formula	symmetry	functional	⟨V_Bader⟩(K) [Å³]	⟨V_Bader⟩(Np) [Å³]	⟨V_Bader⟩(Zr) [Å³]	⟨V_Bader⟩(S) [Å³]
monoclinic K2NpZr2S6	C2/m	r²SCAN+rVV10	21.2	20.2	13.1	31.2